At the mTASK level, BiGaO4 (Cmmm, #65) shows a harmonic mean of the directional hole effective masses of 1.460 m₀.
At the HISS+SOC level, C12H30I4N2 (C2/m) (at 3 GPa) (remark: doubtful) shows a harmonic mean of the directional hole effective masses of 3.106 m₀.
According to GLLB-SC, In2O6PbSn (R-3, #148) (at 1.5 gigapascals) (remark: doubtful) has a harmonic mean of the directional hole effective masses of 1.575 m₀.
At the GGA-PBEsol level, HfO6Pb2Ti (P4/mmm, #123) shows a harmonic mean of the directional hole effective masses of 0.426 m₀.
According to r²SCAN, LaAgO3 (Ama2) has a harmonic mean of the directional hole effective masses of 2.234 m₀.
According to r2SCAN+D3(BJ), BrCl2HfI (Pc, #7) (remark: doubtful) has a harmonic mean of the directional hole effective masses of 1.992 m₀.
At the r²SCAN level, AsF5Tl2 (I4mm, #107) shows a harmonic mean of the directional hole effective masses of 4.189 m₀.
According to r2SCAN+D3(BJ), C16H10ZnN4O2 (P-1, #2) (at 1 gigapascals) has a harmonic mean of the directional hole effective masses of 1.976 m₀.
According to r2SCAN+D3(BJ)-ATM, C16H4Br4N4 (P-1, #2) (remark: doubtful) has a harmonic mean of the directional hole effective masses of 1.031 m₀.
According to BLYP, hexagonal La2O3 (P-3m1, #164) (uniaxial [11-20] strain of +1%) (remark: doubtful) has a harmonic mean of the directional hole effective masses of 1.589 m₀.
At the LDA level, MgO3Ti (Cmcm, #63) shows a harmonic mean of the directional hole effective masses of 0.745 m₀.
According to TASK, Ba6MoWO12 (R-3) (remark: doubtful) has a harmonic mean of the directional hole effective masses of 4.268 m₀.
According to GGA-PBEsol, ZnAl4Sb4S (R3m) has a harmonic mean of the directional hole effective masses of 0.185 m₀.
At the AM05 level, Cs2AgCl7 (I4/mmm) (remark: doubtful) shows a harmonic mean of the directional hole effective masses of 1.079 m₀.
According to r²SCAN, RaNiCl6 (R-3m) (remark: doubtful: the gap is so narrow that the bands may be inverted) has a harmonic mean of the directional hole effective masses of 1.529 m₀.
At the HLE16 level, BaMnNa2O8P2 (P-3m1, #164) (remark: doubtful) shows a harmonic mean of the directional hole effective masses of 2.172 m₀.
At the r2SCAN+D4 level, Al4S4IClBr2 (P1) (remark: doubtful) shows a harmonic mean of the directional hole effective masses of 1.351 m₀.
According to GGA-PBEsol, Mg4AsPN6 (Cm) has a harmonic mean of the directional hole effective masses of 1.341 m₀, a Hill shear modulus of 76.22 GPa, a VRH-averaged elastic modulus E of 194.3 GPa, a maximum phonon frequency at Γ (simulation cell) of 954.6 1/cm, a mixing energy relative to Mg2PN3 and Mg2AsN3 in the Cmc21 structure of 5.906 meV atom⁻¹ and a Poisson's ratio (Hill) of 0.275.
At the rVV10 level, Br2I2ORbTa (C2, #5) (remark: doubtful) shows a harmonic mean of the directional hole effective masses of 0.670 m₀.
At the GGA-PBEsol level, CdPbS4Sn2 (C2/m, #12) (remark: doubtful: the gap is so narrow that the bands may be inverted) shows a harmonic mean of the directional hole effective masses of 0.208 m₀.
According to MS0, Hf3Se8Ti (P1, #1) has a harmonic mean of the directional hole effective masses of 0.341 m₀ and a mixing energy relative to HfSe2 and TiSe2 in the P21/c structure of 7.253 meV atom⁻¹.
At the GGA-PBEsol level, AlBaGaO4 (Cc, #9) shows a harmonic mean of the directional hole effective masses of 1.612 m₀, a Hill shear modulus of 37.04 GPa, a VRH-averaged elastic modulus E of 96.80 GPa, a maximum phonon frequency at Γ (simulation cell) of 864.1 1/cm, a mixing energy relative to BaAl2O4 and BaGa2O4 in the Ama2 structure of 4.543 meV atom⁻¹ and a Poisson's ratio (Hill) of 0.307.
According to mTASK, Mg3Hg2S5 (I-4m2) has a harmonic mean of the directional hole effective masses of 0.785 m₀.
At the GLLB-SC level, Zn4Cd2Te5Se (Cm) shows a harmonic mean of the directional hole effective masses of 0.240 m₀.